At the r2SCAN+U level, NaV<sub>4</sub>O<sub>8</sub> (I-4, tetragonal) shows a conventional cell volume (Z = 8) of 1150 Å³. At the MACE-MPA-0 (machine-learned potential) level, InGaP<sub>2</sub> (P3m1, trigonal) shows a conventional cell volume of 286.2 Å³, a number of formula units Z of 3 and a volume per atom of 23.85 Å³.